{"compound": "LiBaBi", "space_group": "P-6m2", "method": "MACE-MPA-0 (machine-learned potential)", "conventional cell volume [Å³]": 103.8, "number of atoms in the cell": 3}
{"compound": "TiPt3", "space_group": "P63/mmc", "method": "r2SCAN", "cell volume (8 atoms) [Å³]": 120.6}
{"compound": "Rh(SO4)F", "space_group": "P-1", "method": "r2SCAN", "volume of the unit cell (Z = 2) [Å³]": 163.5, "volume per atom [Å³]": 11.68}
{"compound": "HfSiC2", "space_group": "Pmm2", "method": "LDA", "unit cell volume (4 atoms) [Å³]": 48.01, "volume per atom [Å³]": 12.00}
{"compound": "Ca3Ag3AsP2", "space_group": "P-6", "method": "r2SCAN", "unit cell volume (Z = 1) [Å³]": 183.9}
{"compound": "TlMg7ScSi7F48", "space_group": "P1", "method": "r2SCAN", "unit-cell volume [Å³]": 743.0, "number of atoms in the cell": 64}
{"compound": "Ac2NOBr", "space_group": "P3m1", "method": "r2SCAN", "cell volume V [Å³]": 123.4, "number of atoms in the cell": 5}
{"compound": "Ba2TaMoO6", "space_group": "P-3m1", "method": "r2SCAN", "cell volume V (30 atoms) [Å³]": 429.0, "volume per atom [Å³]": 14.30}
{"compound": "LaGeSi", "space_group": "P63/mmc", "method": "PBEsol", "volume of the conventional unit cell (6 atoms) [Å³]": 132.7}
{"compound": "chalcopyrite CdSnSb2", "method": "r2SCAN+rVV10", "cell volume (16 atoms) [Å³]": 550.3}
{"compound": "Os2VGa", "space_group": "Fm-3m", "method": "r2SCAN", "unit cell volume [Å³]": 217.6, "number of formula units Z": 4}
{"compound": "ordered Mg0.5Zn0.5La2", "space_group": "P4/mmm", "method": "r2SCAN", "unit cell volume [Å³]": 188.7, "number of atoms in the cell": 6}